Calculated properties

Ni2V2Se3S3 (#6); r²SCAN (remark: doubtful: the result may have an error that comes from the set-up or the analysis); mean distance from the Ni site to its first shell of neighbours 2.432 Å